{"compound": "Sr2ZnSb2", "space_group": "Cmc21", "method": "r2SCAN+rVV10", "calculated band gap [eV]": 0.71}
{"compound": "As3O9V", "space_group": "Cc", "method": "r2SCAN+U", "E_hull [meV per atom]": 34, "ρ [g cm⁻³]": 3.91}